First-principles data

SevenNet-0 (machine-learned potential) run on BiSbNb2O8 (I-4) finished: unit cell volume (24 atoms) = 326.2 Å³
DFT-PBE run on ordered Sn0.25Si0.75C (Amm2) finished: unit cell volume = 190.4 Å³, number of atoms in the cell = 16